First-principles data

Crystal & Symmetry & Method & Remark & Result \\
\hline
ordered NaVBr$_{2.5}$Cl$_{0.5}$ & No. 38 & PBEsol & not the ground state; doubtful: two programs disagree under PBEsol & unit cell volume (20 atoms) 557.4 Å³ \\
delta-TaN & - & LDA & - & cell volume 81.88 Å³; number of formula units Z 4 \\
InBC & No. 187 & r2SCAN & - & unit cell volume 37.12 Å³; number of formula units Z 1 \\
Sr$_{2}$BeSb$_{2}$ (strontium beryllium antimonide) & No. 62 & r2SCAN+rVV10 & - & cell volume 609.0 Å³; number of formula units Z 4 \\
SrAg$_{3}$AlGa intermetallic & No. 194 & PBEsol & - & cell volume 241.7 Å³; number of atoms in the cell 12 \\
Sc$_{4}$Nb$_{3}$Sb(PO$_{4}$)$_{8}$(SO$_{4}$)$_{4}$ & No. 1 & r2SCANh & - & unit cell volume 973.8 Å³; number of atoms in the cell 68; volume per atom 14.32 Å³ \\
HfAu5Al4 & P4/mmm & HSE06 & - & volume of the conventional unit cell (10 atoms) 167.9 Å³ \\
TiNiIrGa intermetallic & No. 119 & r2SCAN & - & unit cell volume 107.5 Å³; number of formula units Z 2; volume per atom 13.44 Å³ \\
Zr$_{2}$Ni$_{7}$ intermetallic & No. 12 & PBEsol & - & unit-cell volume (Z = 2) 224.1 Å³ \\
YZr$_{2}$VO$_{8}$ (yttrium zirconium vanadium oxide) & No. 13 & r2SCAN & - & conventional cell volume (Z = 2) 279.8 Å³ \\
AuIrSe$_{2}$ (gold iridium selenide) & No. 166 & LDA & - & unit cell volume (hexagonal axes, Z = 3) 260.8 Å³ \\
PtNi$_{2}$Al$_{3}$ intermetallic & No. 164 & PBEsol & - & conventional cell volume (Z = 2) 152.0 Å³; volume per atom 12.66 Å³ \\
rock-salt SnSb & No. 225 & SevenNet-l3i5 (machine-learned potential) & - & cell volume V (8 atoms) 237.4 Å³ \\
AlB$_{2}$N$_{3}$ & No. 115 & MS1 & - & volume of the conventional unit cell 87.31 Å³; number of atoms in the cell 12 \\
HfInS$_{2}$ (hafnium indium sulfide) & No. 166 & PBEsol & - & volume of the conventional unit cell (hexagonal axes, Z = 3) 279.2 Å³ \\
Ba2LaAlO5 & Fmmm & r2SCAN+rVV10 & - & unit-cell volume 1126 Å³; number of atoms in the cell 72 \\
Ge$_{5}$Se$_{6}$ & No. 12 & PET-OMat-S (machine-learned potential) & - & conventional cell volume 516.0 Å³; number of atoms in the cell 22 \\
Ba$_{3}$Sc$_{2}$Cr$_{2}$As$_{2}$O$_{5}$ & No. 139 & r2SCAN & - & unit cell volume (Z = 2) 502.6 Å³ \\
LaIn7 & P4/mmm & r2SCAN & - & unit cell volume 213.8 Å³; number of formula units Z 1 \\
Ba$_{3}$Zn$_{4}$ intermetallic & No. 63 & r2SCAN & - & volume of the conventional unit cell 866.0 Å³; number of formula units Z 4 \\
CuMn$_{2}$O$_{4}$ (copper manganese oxide) & No. 74 & r2SCAN & - & conventional cell volume 287.8 Å³; number of formula units Z 4 \\
Mn$_{3}$BiSb$_{2}$ (manganese bismuth antimonide) & No. 166 & r2SCAN & - & unit cell volume (hexagonal axes, 18 atoms) 411.7 Å³ \\
MgY2HfO6 & P21/c & MACE-MPA-0 (machine-learned potential) & - & unit cell volume (Z = 2) 248.2 Å³ \\
CsCl-type LiAg & Pm-3m & r2SCAN & - & cell volume V (2 atoms) 31.31 Å³ \\
BeCdSi$_{2}$P$_{4}$ & No. 82 & r2SCAN & - & unit cell volume (16 atoms) 302.2 Å³; volume per atom 18.89 Å³ \\
LiCrTiO$_{4}$ (lithium chromium titanium oxide) & No. 74 & r2SCAN+U & - & conventional cell volume 288.1 Å³; number of atoms in the cell 28; volume per atom 10.29 Å³ \\
Pt$_{3}$Hg$_{3}$Sn$_{2}$ intermetallic & No. 6 & PET-OMat-S (machine-learned potential) & - & cell volume V (Z = 1) 169.4 Å³ \\
Mg$_{2}$Mn$_{3}$O$_{7}$ (magnesium manganese oxide) & No. 2 & r2SCAN+U & - & unit cell volume (24 atoms) 255.4 Å³; volume per atom 10.64 Å³ \\
RhCoPt$_{2}$ intermetallic & No. 12 & MACE-MPA-0 (machine-learned potential) & - & unit cell volume 115.1 Å³; number of formula units Z 2 \\
Cs$_{2}$NaLiTeSe & No. 24 & PBEsol & - & volume of the conventional unit cell 809.2 Å³; number of formula units Z 4 \\
LaMnSi (lanthanum manganese silicide) & No. 129 & PBEsol & - & unit cell volume 118.3 Å³; number of atoms in the cell 6 \\
Sr$_{2}$Ni$_{3}$AuSb$_{4}$ (strontium nickel gold antimonide) & No. 115 & r2SCAN & - & unit cell volume (10 atoms) 217.4 Å³ \\